Simulation summary

Task: estimate the MS0 result for orthorhombic AgScSrSe3 [Cmcm, No. 63].
Answer: volume of the conventional unit cell (Z = 4) 583.0 Å³ and volume per atom 24.29 Å³